First-principles data

Crystal; Space group; Functional; Result
HfZrPd12In2; I4/mmm; PBEsol; unit-cell volume (32 atoms) 499.3 Å³
MgO₄Ti₂; I4/mmm; PBE; unit-cell volume (14 atoms) 155.8 Å³
Fe₃Ta₂V; R3̄m; vdW-DF2; "unit-cell volume (hexagonal axes) 253.8 Å³; number of formula units Z 3"
F₆NNaRb₂; Fm3̄m; HSE06; "unit-cell volume 570.6 Å³; number of atoms in the cell 40; volume per atom 14.26 Å³"
6H-aluminum arsenide; -; r²SCAN; unit-cell volume (Z = 6) 274.6 Å³
AlBiMn₂; Pmn2₁; PET-OMat-S (machine-learned potential); unit-cell volume (Z = 2) 139.4 Å³
CuLiO₈Re₂; F4̄3m; r²SCAN; "unit-cell volume 641.8 Å³; number of atoms in the cell 48"
tetragonal yttrium niobate; I4₁/a; SevenNet-l3i5 (machine-learned potential); unit-cell volume (24 atoms) 308.6 Å³
MgIn2Se4; Fd-3m; optB86b-vdW; "unit-cell volume 1470 Å³; number of atoms in the cell 56; volume per atom 26.25 Å³"
Al₃Hf₂Ir; R3̄m; MACE-MPA-0 (machine-learned potential); unit-cell volume (hexagonal axes, 18 atoms) 305.0 Å³
NaMnF3; Pnma; LAK; "unit-cell volume 250.0 Å³; number of atoms in the cell 20; volume per atom 12.50 Å³"
BaPb; P-1; HISS; "unit-cell volume 304.2 Å³; number of atoms in the cell 8"
Sr4Zr3TiO12; Im-3m; PBE; "unit-cell volume 557.8 Å³; number of formula units Z 2"
CoO₄Sb; I4̄m2; PBE; unit-cell volume (12 atoms) 143.5 Å³
BCPSi; R3m; r2SCAN+rVV10; "unit-cell volume (hexagonal axes, 12 atoms) 131.8 Å³; volume per atom 10.98 Å³"
CGeZr₂ MAX phase; -; r²SCAN; "unit-cell volume 132.5 Å³; number of formula units Z 2; volume per atom 16.56 Å³"
Bi₄S₅Te; C2/m; PET-OMat-S+D3(BJ) (machine-learned potential); "unit-cell volume 539.5 Å³; number of atoms in the cell 20"
Ba₂Bi₂O₂Se₃; C2/m; PBEsol; unit-cell volume (18 atoms) 470.3 Å³
Ba₃BiNa₃Sb₂; P6̄2m; HSE06; "unit-cell volume 322.7 Å³; number of formula units Z 1"
AgCuIn₄Sn₄; Amm2; PET-OMAD-S (machine-learned potential); "unit-cell volume (Z = 2) 463.9 Å³; volume per atom 23.19 Å³"
T2-B₂SiTa₅; I4/mcm; r²SCAN; "unit-cell volume 447.3 Å³; number of formula units Z 4"
sodium tantalum oxide; Cmmm; PBEsol; unit-cell volume (Z = 4) 256.2 Å³
Ni₃S₄Sn; P4̄3m; LAK; "unit-cell volume 150.1 Å³; number of formula units Z 1"
La₄Mg₃Sn₄Zn; C2/m; r²SCAN; unit-cell volume (24 atoms) 680.9 Å³
BaH₈Ru; I422; r²SCAN; "unit-cell volume 208.2 Å³; number of formula units Z 2; volume per atom 10.41 Å³"
AlSc₃; P6₃/mmc; r²SCAN; "unit-cell volume 174.5 Å³; number of atoms in the cell 8"
beryllium diboride; Cmcm; PBE; "unit-cell volume 92.16 Å³; number of formula units Z 4"
monoclinic nickel diphosphide; -; rev-vdW-DF2; "unit-cell volume (12 atoms) 176.2 Å³; volume per atom 14.68 Å³"
AsBi₃Fe₄V₄; P4̄3m; r²SCAN; "unit-cell volume 193.9 Å³; number of atoms in the cell 12; volume per atom 16.15 Å³"
AuCuNiZn; F4̄3m; PBEsol; "unit-cell volume 209.0 Å³; number of atoms in the cell 16"
Ti3Ru4Al; R-3m; r²SCAN; "unit-cell volume (hexagonal axes) 338.6 Å³; number of atoms in the cell 24"
KCdSbCl6; P312; HISS+SOC; "unit-cell volume 282.3 Å³; number of formula units Z 1"